First-principles data

compound & symmetry & theory & remark & result \\
\hline
BiCuSe$_{2}$ & Pnma, no. 62 & r2SCAN+rVV10 & - & total spin moment per formula unit 0.00 μB \\
LiBaSF & Cmcm, no. 63 & HSE & - & net magnetic moment 0.00 μB per formula unit \\
ullmannite-type IrSbSe & - & r2SCAN+rVV10 & - & magnetic moment 0.00 μB/formula unit \\
B1 lanthanum phosphide & - & GGA-PBE & - & magnetic moment 0.00 μB per formula unit \\
SrNiAs2 & Cmcm & r2SCAN+rVV10 & - & total magnetic moment 0.00 μB per formula unit \\
Nd$_{2}$Al$_{2}$SiGe$_{3}$ & P3m1, no. 156 & GGA-PBEsol & another spin order may be lower & magnetic moment 6.99 μB/formula unit \\
MgHgO$_{2}$ & R$\bar{3}$m, no. 166 & HSE & - & net magnetic moment 0.00 μB per formula unit \\
Lu$_{3}$NiCu$_{2}$Al$_{3}$ & P$\bar{6}$2m, no. 189 & r²SCAN & - & magnetic moment 0.00 μB per formula unit \\
o'-phosphorus pentoxide & Pnma, no. 62 & r²SCAN & - & magnetic moment per formula unit 0.00 μB \\
MoCrAl2B2 & Amm2 & r²SCAN & - & total magnetic moment 0.00 μB per formula unit \\
ScInO3 & R-3 & r²SCAN & - & magnetic moment 0.00 μB per formula unit \\
Ba$_{2}$OIF & Cmme, no. 67 & r2SCAN+rVV10 & - & magnetic moment 0.00 μB per formula unit \\